First-principles data

Task: estimate the r2SCAN+U result for trigonal NiZrTeO₆ in P-31c, No. 163 (at 300 K).
Answer: cubic anharmonic force as a percentage of the harmonic force at classical thermal displacements 13, percent of heat-carrying phonon scattering due to four-phonon processes 9 and percentage contribution of tunneling to thermal conductivity 8

Task: estimate the r2SCAN meta-GGA result for NaMgH3 in Pnma (at 300 K).
Answer: cubic anharmonic force as a percentage of the harmonic force at classical thermal displacements 20, percent of heat-carrying phonon scattering due to four-phonon processes 13 and percentage contribution of tunneling to thermal conductivity 8

Q: What does r2SCAN meta-GGA give for orthorhombic CsNaHfO₃ in Cmcm, No. 63 (at 300 K)?
A: The cubic anharmonic force as a percentage of the harmonic force at classical thermal displacements is 18, the percent of heat-carrying phonon scattering due to four-phonon processes is 13 and the percentage contribution of tunneling to thermal conductivity is 4.

Task: estimate the r2SCAN+rVV10 result for CaMg2Sb2 in P-3m1 (at 300 K).
Answer: cubic anharmonic force as a percentage of the harmonic force at classical thermal displacements 20, percent of heat-carrying phonon scattering due to four-phonon processes 7 and percentage contribution of tunneling to thermal conductivity 1

Q: What does r2SCAN+rVV10 give for orthorhombic KGe₃As₃ in Pnma, No. 62 (at 600 K)?
A: The cubic anharmonic force as a percentage of the harmonic force at classical thermal displacements is 23, the percent of heat-carrying phonon scattering due to four-phonon processes is 18 and the percentage contribution of tunneling to thermal conductivity is 12.

Q: What does r2SCAN meta-GGA give for InO(OH) in Pmn21 (at 300 K)?
A: The cubic anharmonic force as a percentage of the harmonic force at classical thermal displacements is 19, the percent of heat-carrying phonon scattering due to four-phonon processes is 5 and the percentage contribution of tunneling to thermal conductivity is 1.

Task: estimate the r2SCAN+rVV10 result for monoclinic Zn₂Sn₂SbAs₃ in C2, No. 5 (at 600 K).
Answer: cubic anharmonic force as a percentage of the harmonic force at classical thermal displacements 26, percent of heat-carrying phonon scattering due to four-phonon processes 19 and percentage contribution of tunneling to thermal conductivity 3

Q: What does r2SCAN meta-GGA give for β-Sr₂SiO₄ in P2₁/c, No. 14 (at 600 K)?
A: The cubic anharmonic force as a percentage of the harmonic force at classical thermal displacements is 21, the percent of heat-carrying phonon scattering due to four-phonon processes is 20 and the percentage contribution of tunneling to thermal conductivity is 46.